DFT results

With r2SCAN+rVV10, we obtain for GeSb2Se7 in R-3m (remark: the magnetic order is undecided) a highest magnetic moment on any atom of 0.23 μ_B, a saturation magnetic polarisation J_s of 0.00 T, a magnitude of the spin polarization at the Fermi level of 0.00 % and a lowest energy among non-FM spin configurations, referenced to FM of -2 meV per magnetic atom.